First-principles data

According to HSE06, N_O in Ga4SiO8 (space group C2/m) (site multiplicity 4, Wyckoff letter i, coordinates 0.35, 0, 0.54) has a trap level Et − Ev (0/1-) of 1.57 eV and a trap depth Ec − Et (0/1-) of 3.03 eV.
At the r2SCAN+rVV10 with HSE06 band edges level, Bi2Se3O10(100) on a Si3Ge(110) [diamond structure (100)] substrate shows a ΔEv (Bi2Se3O10 relative to Si3Ge) of -1.54 eV.